Computed values

r²SCAN with HSE06 band edges gives interstitial Y in Y3Cu3Sb4 (space group I-43d) a N_unpaired (q = +3) of 2.
r²SCAN with HSE06 band edges predicts that a lanthanum atom occupying a strontium lattice site in Mg3SrSiN4 (space group I4_1/a) (remark: further charges may be stable) has a N_unpaired (q = +1) of 0.00 and a N_unpaired (q = 0) of 1.
r²SCAN with HSE06 band edges predicts that a sulfur self-interstitial in ordered ZnSe0.75S0.25 (space group R3m) has a N_unpaired (q = +1) of 1, a N_unpaired (q = 0) of 0.00 and a N_unpaired (q = -2) of 0.00.
r²SCAN with HSE06 band edges gives Zr on Y's site in YVO4 (space group Cmcm) (remark: further charges may be stable) a N_unpaired (q = +1) of 0.00 and a N_unpaired (q = 0) of 1.
r²SCAN with HSE06 band edges gives a germanium vacancy defect in HgCu2GeSeS3 (space group Cm) a N_unpaired (q = +2) of 0.00, a N_unpaired (q = 0) of 0.00, a N_unpaired (q = -1) of 1 and a N_unpaired (q = -2) of 0.00.
r²SCAN with HSE06 band edges predicts that an iron atom occupying a zinc lattice site in 4H-zinc sulfide (Wyckoff site 2a, x = 0, y = 0, z = 0) has a N_unpaired (q = +1) of 5, a N_unpaired (q = 0) of 4 and a N_unpaired (q = -1) of 3.
r²SCAN with HSE06 band edges gives Mg on Ga's site in Sr3Ga3SbSi2O14 (space group P321) (remark: further charges may be stable) a N_unpaired (q = 0) of 1 and a N_unpaired (q = -1) of 0.00.
r²SCAN with HSE06 band edges gives a barium atom occupying a potassium lattice site in ZrK2Si3O9 (space group P6_3/m) (remark: further charges may be stable) a N_unpaired (q = +1) of 0.00 and a N_unpaired (q = 0) of 1.
r²SCAN+rVV10 with HSE06 band edges predicts that a tellurium atom occupying an iodine lattice site in alpha-titanium nitride iodide (space group Pmmn) (remark: further charges may be stable) has a N_unpaired (q = +3) of 0.00, a N_unpaired (q = +2) of 1, a N_unpaired (q = +1) of 0.00 and a N_unpaired (q = -1) of 0.00.
r²SCAN+rVV10 with HSE06 band edges gives a zirconium atom occupying an yttrium lattice site in GaYS3 (space group Ama2) (remark: further charges may be stable) a N_unpaired (q = +1) of 0.00 and a N_unpaired (q = 0) of 1.
r²SCAN with HSE06 band edges predicts that a copper antisite on the zinc site in GaZnCuSe3 (space group Cm) has a N_unpaired (q = 0) of 1 and a N_unpaired (q = -1) of 0.00.
r²SCAN+rVV10 with HSE06 band edges gives a magnesium atom occupying an yttrium lattice site in AlYSr2Te5 (space group Cmc2_1) (remark: further charges may be stable) a N_unpaired (q = 0) of 1 and a N_unpaired (q = -1) of 0.00.
r²SCAN with HSE06 band edges gives Sb vacancy in ullmannite-type IrSbSe (space group P213) (remark: further charges may be stable) a N_unpaired (q = +2) of 1, a N_unpaired (q = +1) of 0.00, a N_unpaired (q = 0) of 1, a N_unpaired (q = -1) of 0.00 and a N_unpaired (q = -2) of 1.
r²SCAN with HSE06 band edges predicts that an aluminum atom occupying a zirconium lattice site in Zr3O3N2 (space group Cm) (Wyckoff site 2a, x = 0.72, y = 0, z = 0.87) (remark: further charges may be stable) has a N_unpaired (q = 0) of 1 and a N_unpaired (q = -1) of 0.00.
r²SCAN with HSE06 band edges gives an oxygen vacancy defect in PbRb2O3 (space group Pnma) (crystallographic site 8d, x/a = 0.01, y/b = 0.12, z/c = 0.73) (remark: further charges may be stable) a N_unpaired (q = +2) of 0.00, a N_unpaired (q = +1) of 1 and a N_unpaired (q = 0) of 0.00.
r²SCAN+rVV10 with HSE06 band edges gives Te vacancy in Sr3TeS2 (space group Immm) (remark: further charges may be stable) a N_unpaired (q = +2) of 0.00, a N_unpaired (q = +1) of 1 and a N_unpaired (q = 0) of 0.00.
r²SCAN with HSE06 band edges gives a phosphorus atom occupying a nitrogen lattice site in BeCN2 (space group I-4m2) (remark: further charges may be stable) a N_unpaired (q = +2) of 0.00, a N_unpaired (q = +1) of 1, a N_unpaired (q = 0) of 0.00 and a N_unpaired (q = -2) of 0.00.
r²SCAN+rVV10 with HSE06 band edges gives a magnesium vacancy defect in B3 magnesium selenide (remark: further charges may be stable) a N_unpaired (q = +2) of 0.00, a N_unpaired (q = -1) of 1 and a N_unpaired (q = -2) of 0.00.
r²SCAN+rVV10 with HSE06 band edges gives an iron atom occupying a barium lattice site in ordered BaSe0.8S0.2 (space group Immm) (on the 4i (0, 0, 0.4) site) a N_unpaired (q = +4) of 4, a N_unpaired (q = +1) of 5, a N_unpaired (q = 0) of 4 and a N_unpaired (q = -1) of 3.
r²SCAN with HSE06 band edges predicts that a carbon atom occupying an oxygen lattice site in wollastonite-2M (calcium metasilicate) (Wyckoff 4e, x = 0.27, y = 0.12, z = 0.39) has a N_unpaired (q = -2) of 0.00.
r²SCAN with HSE06 band edges predicts that N on S's site in CuMg2GaS4 (space group I-42m) (remark: further charges may be stable) has a N_unpaired (q = 0) of 1 and a N_unpaired (q = -1) of 0.00.
r²SCAN+rVV10 with HSE06 band edges predicts that a europium atom occupying an antimony lattice site in Ba2GeSb4S10 (space group P4_2/mbc) (Wyckoff position 8h (0.04, 0.84, 0)) has a N_unpaired (q = 0) of 6 and a N_unpaired (q = -1) of 7.
r²SCAN+rVV10 with HSE06 band edges predicts that a copper antisite on the gallium site in chalcopyrite copper gallium telluride (remark: further charges may be stable) has a N_unpaired (q = 0) of 0.00, a N_unpaired (q = -1) of 1 and a N_unpaired (q = -2) of 0.00.
r²SCAN+rVV10 with HSE06 band edges gives an iodine vacancy defect in lead bromide iodide (PbIBr) (space group Pnma) (remark: further charges may be stable) a N_unpaired (q = +1) of 0.00, a N_unpaired (q = 0) of 1 and a N_unpaired (q = -1) of 0.00.
r²SCAN with HSE06 band edges gives a chlorine atom occupying an oxygen lattice site in ordered Hf0.75Zr0.25O2 (space group P-1) (on the 2i (0.43, 0.35, 0.83) site) (remark: further charges may be stable) a N_unpaired (q = +1) of 0.00 and a N_unpaired (q = 0) of 1.
r²SCAN with HSE06 band edges predicts that a lithium atom occupying a strontium lattice site in SrZrP2O8 (space group P-1) (remark: further charges may be stable) has a N_unpaired (q = 0) of 1 and a N_unpaired (q = -1) of 0.00.
r²SCAN with HSE06 band edges gives a potassium vacancy defect in Sc2KF7 (space group Cmmm) (remark: further charges may be stable) a N_unpaired (q = 0) of 1 and a N_unpaired (q = -1) of 0.00.
r²SCAN with HSE06 band edges gives N on O's site in Sr2In2O5 (space group C2/m) (site 4i at 0.35 0 0.08) a N_unpaired (q = +1) of 2, a N_unpaired (q = 0) of 1 and a N_unpaired (q = -1) of 0.00.
r²SCAN+rVV10 with HSE06 band edges predicts that Mn on Cd's site in Cd4Te3Se (space group R3m) (site 3a at 0 0 0.74) has a N_unpaired (q = 0) of 5.
r²SCAN with HSE06 band edges gives interstitial Li in orthorhombic-I ZrO2 (space group Pbca) (remark: further charges may be stable) a N_unpaired (q = +1) of 0.00 and a N_unpaired (q = 0) of 1.
r²SCAN with HSE06 band edges predicts that a calcium antisite on the magnesium site in double perovskite calcium magnesium tungstate (remark: further charges may be stable) has a N_unpaired (q = +2) of 0.00, a N_unpaired (q = +1) of 1 and a N_unpaired (q = 0) of 0.00.
r²SCAN+rVV10 with HSE06 band edges gives a sulfur atom occupying a bromine lattice site in C12H18Br4 (space group Cc) (Wyckoff site 4a, x = 0.29, y = 0.46, z = 0.64) a N_unpaired (q = +1) of 0.00, a N_unpaired (q = 0) of 1 and a N_unpaired (q = -1) of 0.00.